Computed values

Crystal  Space group  Theory  Result
orthorhombic CuSc  Cmcm  r2SCAN  unit cell volume (Z = 4) 140.2 Å³
triclinic Ag$_{2}$BaGeSSe$_{3}$  P1  HSE06  cell volume 211.6 Å³; number of formula units Z 1; volume per atom 26.44 Å³
tetragonal HgCuAgGeS$_{4}$  I$\bar{4}$  r2SCAN  cell volume 342.8 Å³; number of formula units Z 2; volume per atom 21.42 Å³
tetragonal ZnPd$_{3}$Mg$_{2}$  P4/mmm  N12  unit cell volume (Z = 1) 90.16 Å³; volume per atom 15.03 Å³
hexagonal Pt$_{2}$Ge  P6$_{3}$/mmc  PBE  volume of the unit cell (Z = 2) 95.90 Å³
tetragonal SrCaO$_{4}$H$_{4}$  I4$_{1}$/a  r2SCAN  cell volume V 451.6 Å³; number of formula units Z 4
Sr2Au  I4/mmm  rMS-RPBEl  unit cell volume (Z = 2) 225.1 Å³
triclinic CoMg$_{2}$As$_{2}$O$_{8}$  P$\bar{1}$  PBEsol  unit cell volume 157.6 Å³; number of atoms in the cell 13
HfPt2Cu  P4/mmm  PBEsol  unit cell volume (Z = 1) 61.10 Å³
hexagonal lanthanum oxide  -  RPBE  unit cell volume (5 atoms) 85.60 Å³
Co2VGa  Fm-3m  PBE  volume of the conventional unit cell (Z = 4) 191.5 Å³
tetragonal InBAl$_{2}$N$_{4}$  P$\bar{4}$2m  PBEsol  volume of the unit cell 81.75 Å³; number of formula units Z 1; volume per atom 10.22 Å³
monoclinic CoFe$_{7}$  C2/m  MACE-MPA-0 (machine-learned potential)  cell volume 189.3 Å³; number of atoms in the cell 16
1T-NiLi$_{2}$O$_{2}$  -  BLYP  unit cell volume (5 atoms) 44.14 Å³; volume per atom 8.828 Å³
Si2SSe3  C2/m  rVV10  volume of the unit cell 652.5 Å³; number of formula units Z 4
cubic double perovskite strontium zinc tungstate  -  PET-OMat-S (machine-learned potential)  volume of the conventional unit cell 525.0 Å³; number of formula units Z 4
tetragonal Sc$_{2}$MgGe$_{2}$  P4/mbm  optPBE-vdW  volume of the unit cell 195.7 Å³; number of atoms in the cell 10
hexagonal Mo$_{3}$Hf$_{2}$Ge  P6$_{3}$/mmc  r2SCAN  unit cell volume 210.1 Å³; number of formula units Z 2
orthorhombic CaSrAsH  Pmmm  MACE-MPA-0 (machine-learned potential)  unit cell volume 96.26 Å³; number of atoms in the cell 4
KLaSn2O6  I-42m  PBEsol+D3  unit cell volume (Z = 2) 267.8 Å³
trigonal V$_{6}$TeSe  P3  PBEsol  volume of the unit cell 323.8 Å³; number of formula units Z 3; volume per atom 13.49 Å³
orthorhombic BiPbFr  Imm2  HSE06  cell volume (Z = 4) 567.7 Å³
trigonal Al$_{4}$CuAg  P3m1  vdW-DF-C09  conventional cell volume 93.83 Å³; number of atoms in the cell 6; volume per atom 15.64 Å³
cubic La$_{6}$Si$_{2}$ON  Fm$\bar{3}$m  r2SCAN  unit cell volume (40 atoms) 990.8 Å³
trigonal SnMg$_{2}$Rh$_{2}$  P$\bar{3}$m1  vdW-DF3-opt1  conventional cell volume 91.27 Å³; number of formula units Z 1
Ir4Rh2NiAl7  C2/m  PET-OMat-S (machine-learned potential)  volume of the conventional unit cell 377.4 Å³; number of atoms in the cell 28
orthorhombic AuMgLi$_{14}$  Amm2  r²SCAN+rVV10  cell volume V (Z = 2) 610.6 Å³
tetragonal AlAuGeSe$_{4}$  I$\bar{4}$  PBEsol  unit-cell volume (14 atoms) 336.8 Å³; volume per atom 24.06 Å³
Pt2IrTeSe5  Pnma  r2SCAN  volume of the conventional unit cell 1699 Å³; number of formula units Z 8; volume per atom 23.60 Å³
hexagonal BaRuO$_{3}$ (barium ruthenate)  P6$_{3}$mc  PBEsol  unit cell volume (10 atoms) 142.3 Å³
monoclinic AlSbF$_{8}$  C2/m  r2SCAN  unit cell volume (Z = 6) 781.2 Å³; volume per atom 13.02 Å³
orthorhombic Pd$_{2}$Nb  Immm  rev-vdW-DF2  unit cell volume (6 atoms) 93.92 Å³